When HfIr₂Zn (space group Fm3̄m) is calculated with PBEsol, the volume of the unit cell is 243.1 Å³ and the number of formula units Z is 4.
We ran r²SCAN on GaP and found that its volume of the unit cell is 162.3 Å³ and its number of atoms in the cell is 8.
We ran LAK on Pb7Si2C3 (space group P3m1) and found that its volume of the unit cell is 314.4 Å³ and its number of formula units Z is 1.
We ran r²SCAN on Lu₂O₂(O₂) (space group C2/m) and found that its volume of the unit cell is 145.2 Å³ and its number of formula units Z is 2.